DFT results

Compound & Space group & Method & Direct absorption coefficient at 589 nm [per μm] & Ideal solar cell efficiency for a 0.5 μm thick absorber with direct absorption only [%] \\
\hline
zinc-blende Ge0.5Si0.5 & - & r2SCAN shifted to the HSE06 gap & 0.00 & 3.4 \\
cubic Br6K2Pt & Fm-3m, cubic & r2SCAN+rVV10 shifted to the HSE06 gap & 0.00 & 8.1 \\
Cs2Pb3 & C2/c, monoclinic & r2SCAN shifted to the HSE06 gap + SOC & 35 & 1.0 \\
AlAuZr & F-43m, cubic & r2SCAN shifted to the HSE06 gap & 41 & 27.7 \\
O6PbRb2U & Fm-3m, cubic & r2SCAN shifted to the HSE06 gap + SOC & 0.00 & 9.9 \\
cubic GeS8V4 & - & r2SCAN shifted to the HSE06 gap & 10 & 27.6 \\
ordered CsSn0.5Ge0.5Br3 & Fm-3m, cubic & r2SCAN+rVV10 shifted to the HSE06 gap & 14 & 24.3 \\
CrO6Sr2V & Fm-3m, cubic & r2SCAN+U shifted to the HSE06 gap & 0.00 & 7.4 \\